Task: estimate the MACE-MPA-0 (machine-learned potential) result for InAl2As2Sb (No. 6) (remark: without LO-TO splitting).
Answer: top zone-centre optical mode 327 cm^-1

Task: estimate the r2SCAN+rVV10 result for RbErS2 (No. 166) (remark: without LO-TO splitting).
Answer: top zone-centre optical mode 285 cm^-1